Simulation summary

Task: estimate the r2SCAN result for BBa2ClO3 in #164.
Answer: distance to the next valence band 0.16 eV

Task: estimate the r2SCAN result for a (332) slab of Ca3N2 in #206 (remark: may be polar).
Answer: surface energy 0.89 J/m2

Q: What does r2SCAN give for LaS3Sc in #62?
A: The calculated band gap is 0.54 eV.

Q: What does r²SCAN+U give for O3PuV in #2?
A: The energy above hull is 0.0 meV/atom, the density is 9.67 g/cm³ and the formation energy with spin-orbit coupling is -3.060 eV/atom.
In experiments on O3PuV (orthorhombic, Pnma), the density is 9.39 g/cm³.